First-principles data

Calculations on UCo2AsN [Cmcm] with r2SCAN yield a unit cell volume (Z = 4) of 266.4 Å³. With mBEEF, we obtain for Ir₃Ru [Fmmm, orthorhombic] a cell volume (16 atoms) of 215.8 Å³. With r2SCAN+rVV10, we obtain for InS [I4/mcm, tetragonal] a cell volume of 397.3 Å³, a number of atoms in the cell of 16 and a volume per atom of 24.83 Å³. With r2SCAN, we obtain for C₂Mo₄PSi [P6̄m2, hexagonal] a cell volume of 101.9 Å³, a number of atoms in the cell of 8 and a volume per atom of 12.74 Å³. With OFR2, we obtain for TaIr3Si2 [P4/mmm] a conventional cell volume of 83.15 Å³ and a number of atoms in the cell of 6. Calculations on LuO₃Y [R3c, rhombohedral] with PET-MAD-S 1.6+D3(BJ) (machine-learned potential) yield a cell volume V (hexagonal axes) of 416.8 Å³ and a number of formula units Z of 6. Calculations on Al₄Nb₃O₁₄ [P1̄, triclinic] with r2SCAN yield a cell volume V of 420.8 Å³ and a number of atoms in the cell of 42. With MACE-MPA-0 (machine-learned potential), we obtain for Ni₂Si₄TiV [I4/mmm, tetragonal] a volume of the unit cell (16 atoms) of 194.5 Å³ and a volume per atom of 12.16 Å³. With PET-OMat-S (machine-learned potential), we obtain for Cd₃FeLu₄ [P4/mmm, tetragonal] (remark: doubtful: it relaxed to a cell whose proportions differ from the given one's by over 8%) a cell volume (8 atoms) of 183.7 Å³. With rVV10, we obtain for C₆H₆IP [P2₁/m, monoclinic] a cell volume V (Z = 2) of 367.6 Å³. Calculations on In2BiS [R-3m] with PET-OMat-S (machine-learned potential) yield a unit cell volume (hexagonal axes, Z = 3) of 329.3 Å³. Calculations on Bi₂GeSnTe₅ [P1, triclinic] with PW91 yield a unit-cell volume of 313.4 Å³, a number of formula units Z of 1 and a volume per atom of 34.82 Å³. Calculations on GeNiO₆W [P321, trigonal] with r2SCAN+U yield a conventional cell volume of 266.8 Å³ and a number of atoms in the cell of 27. Calculations on GeSe2 [P42/nmc] with r2SCAN+rVV10 yield a volume of the unit cell (6 atoms) of 153.7 Å³ and a volume per atom of 25.62 Å³. With r2SCAN+rVV10, we obtain for AgCl [Cmcm, orthorhombic] a volume of the conventional unit cell of 188.3 Å³, a number of formula units Z of 4 and a volume per atom of 23.54 Å³. Calculations on ScSi2 [I4/mmm] with PET-OMat-S (machine-learned potential) yield a volume of the conventional unit cell of 99.83 Å³ and a number of formula units Z of 2. Calculations on Al₂O₅Sn [Pnma, orthorhombic] with MACE-MPA-0+D3(BJ) (machine-learned potential) yield a unit cell volume (32 atoms) of 379.0 Å³. With PBE, we obtain for quartz (O₂Si) [P3₁21, trigonal] a conventional cell volume of 120.3 Å³ and a number of formula units Z of 3. With PBEsol, we obtain for Cu₂Hf₃Pt [P4/mmm, tetragonal] a cell volume V of 101.0 Å³ and a number of atoms in the cell of 6. Calculations on Fe2PtPd [Cmcm] with PBE yield a cell volume of 222.6 Å³ and a number of formula units Z of 4. With optB86b-vdW, we obtain for Mg2NiAl3 [P63/mmc] a unit-cell volume of 195.5 Å³, a number of atoms in the cell of 12 and a volume per atom of 16.30 Å³. With PBE0, we obtain for Br₂Mg [P3̄m1, trigonal] a unit cell volume of 92.01 Å³ and a number of atoms in the cell of 3. Calculations on HgLi₂ [P6/mmm, hexagonal] with r2SCAN yield a unit cell volume (3 atoms) of 51.33 Å³. With r2SCAN+U, we obtain for B₂Fe₂O₅ [P1, triclinic] a unit-cell volume of 94.50 Å³ and a number of formula units Z of 1. Calculations on NaFeTc2O6 [R3] with r2SCAN+U yield a unit cell volume (hexagonal axes, Z = 3) of 327.3 Å³. With HSE03, we obtain for Nb₅Pt [P1̄, triclinic] a unit-cell volume of 104.0 Å³ and a number of atoms in the cell of 6. With HSE06, we obtain for CN₂Zr₆ [P3̄1m, trigonal] a cell volume of 149.6 Å³ and a number of atoms in the cell of 9. With PET-OMAD-S (machine-learned potential), we obtain for AgAuInZn [F4̄3m, cubic] a cell volume of 278.0 Å³, a number of atoms in the cell of 16 and a volume per atom of 17.38 Å³. Calculations on Au₂Pd [R3̄m, rhombohedral] with PET-OMAD-S (machine-learned potential) yield a volume of the unit cell (hexagonal axes) of 290.0 Å³ and a number of formula units Z of 6. With r2SCAN+SOC, we obtain for GaLa₂Si₃ [C2, monoclinic] a unit cell volume (12 atoms) of 266.1 Å³. Calculations on InNi₂Sn [Fm3̄m, cubic] with PBE yield a unit cell volume of 253.8 Å³ and a number of atoms in the cell of 16. With LDA, we obtain for wurtzite CGe a unit cell volume of 46.44 Å³ and a number of atoms in the cell of 4.